Compound & Space group & Theory & Remark & Result \\
\hline
Cr7Se8 & C2/m & r2SCAN meta-GGA & - & volume of the conventional unit cell 589.2 Å³; number of atoms in the cell 30; volume per atom 19.64 Å³ \\
Pb3SeO6 & Cmcm & rev-vdW-DF2 & - & volume of the conventional unit cell (Z = 4) 774.7 Å³ \\
SrRh2Sb2 & P4/nmm & r2SCAN+rVV10 & - & volume of the conventional unit cell (Z = 2) 218.3 Å³ \\
μ-Nb6Fe7 & R-3m & r2SCAN meta-GGA & - & volume of the conventional unit cell (hexagonal axes, 39 atoms) 564.9 Å³ \\
cubic NbN & - & DFT-LDA & - & volume of the conventional unit cell (Z = 4) 82.74 Å³ \\
CuC2H6SeCl & P21/c & HSE06+D3 & - & volume of the conventional unit cell (Z = 4) 513.0 Å³; volume per atom 11.66 Å³ \\
GaAl & Pm-3m & LAK & - & volume of the conventional unit cell 34.28 Å³; number of formula units Z 1 \\
AlB4As5 & R3m & rev-vdW-DF2 & - & volume of the conventional unit cell (hexagonal axes) 466.9 Å³; number of atoms in the cell 30 \\
CaZnO2 & Pnma & r2SCAN meta-GGA & - & volume of the conventional unit cell (Z = 4) 190.2 Å³; volume per atom 11.89 Å³ \\
NbMo3Se2Te6 & P3m1 & r2SCAN+rVV10 & - & volume of the conventional unit cell (12 atoms) 297.6 Å³; volume per atom 24.80 Å³ \\
SiC2N4 & Pn-3m & r2SCAN meta-GGA & - & volume of the conventional unit cell (Z = 2) 293.1 Å³ \\
CoCrO4 & Pnma & revTPSS & doubtful & volume of the conventional unit cell (24 atoms) 256.2 Å³; volume per atom 10.67 Å³ \\
LaAg & Cmcm & r2SCAN meta-GGA & - & volume of the conventional unit cell 229.8 Å³; number of atoms in the cell 8; volume per atom 28.73 Å³ \\
SnSiO4 & C2221 & DFT-LDA & - & volume of the conventional unit cell (24 atoms) 343.5 Å³ \\
AuGa8Sb & C222 & DFT (PBE) & - & volume of the conventional unit cell 412.1 Å³; number of atoms in the cell 20 \\
CaAl4O7 & C2/c & r2SCAN meta-GGA & - & volume of the conventional unit cell (48 atoms) 596.2 Å³; volume per atom 12.42 Å³ \\
PbSnTe2 & P4/mmm & HSE06 hybrid DFT & - & volume of the conventional unit cell (Z = 1) 133.4 Å³; volume per atom 33.36 Å³ \\
CaYSnN3 & P3m1 & r2SCAN meta-GGA & - & volume of the conventional unit cell (Z = 1) 82.44 Å³; volume per atom 13.74 Å³ \\
Al3As2Sb & Cmc21 & PET-OMAD-S (machine-learned potential) & - & volume of the conventional unit cell 596.0 Å³; number of atoms in the cell 24; volume per atom 24.83 Å³ \\
SnSb & I4mm & PET-OMat-S (machine-learned potential) & - & volume of the conventional unit cell (4 atoms) 123.4 Å³; volume per atom 30.85 Å³ \\
w-BN & P63mc & DFT (PBEsol) & - & volume of the conventional unit cell (4 atoms) 23.48 Å³ \\
SmMnO3 & Pnma & r2SCAN meta-GGA & - & volume of the conventional unit cell (Z = 4) 234.2 Å³; volume per atom 11.71 Å³ \\
CsLuO2 & P3121 & r2SCAN meta-GGA & - & volume of the conventional unit cell (12 atoms) 273.4 Å³; volume per atom 22.78 Å³ \\
CaPd5Si & P4/mmm & r2SCAN meta-GGA & - & volume of the conventional unit cell (7 atoms) 114.1 Å³; volume per atom 16.30 Å³ \\